Calculations on W3SiGe5 (space group Fmm2, No. 42) with MACE-MPA-0 (machine-learned potential) yield a cell volume V (Z = 4) of 544.6 Å³.
Calculations on CsAuZnTe2 (space group Cmme, No. 67) with SevenNet-0 (machine-learned potential) yield a conventional cell volume (20 atoms) of 744.0 Å³.
Calculations on Sc4AgGa2In (space group R-3m, No. 166) with DFT-PBEsol yield a conventional cell volume (hexagonal axes) of 467.2 Å³, a number of formula units Z of 3 and a volume per atom of 19.47 Å³.
With PET-OMat-S+D3(BJ) (machine-learned potential), we obtain for LiMg6InO8 (space group P4/mmm, No. 123) a volume of the unit cell (Z = 1) of 156.7 Å³ and a volume per atom of 9.792 Å³.